First-principles data

Calculations on hexagonal ScTaB₄ in P6/mmm with DFT (r2SCAN) yield an elastic shear modulus of 249.2 GPa and a Young's modulus (Y) of 562 GPa.
With DFT (r2SCAN), we obtain for monoclinic TbSc₄S₅ in C2/m an elastic shear modulus of 56 GPa and a Young's modulus (Y) of 142 GPa.
With DFT (PBE), we obtain for tetragonal Mg₃Au₂In₄ in I4/mmm an elastic shear modulus of 11 GPa and a Young's modulus (Y) of 31 GPa.
With DFT (r2SCAN), we obtain for VCoGe in Pnma an elastic shear modulus of 81 GPa.
With r²SCAN+rVV10, we obtain for Cs2Hg3Se4 in Ibam an elastic shear modulus of 11 GPa and a Young's modulus (Y) of 29 GPa.
Calculations on orthorhombic barium indate with DFT (r2SCAN) yield an elastic shear modulus of 42 GPa and a Young's modulus (Y) of 111 GPa.
Calculations on spinel-type lithium molybdate with DFT (r2SCAN) yield an elastic shear modulus of 39.6 GPa and a Young's modulus (Y) of 101 GPa.
Calculations on triclinic Cu₃Ru₄O₁₂ in P1̄ with DFT (r2SCAN) yield an elastic shear modulus of 49 GPa and a Young's modulus (Y) of 130 GPa.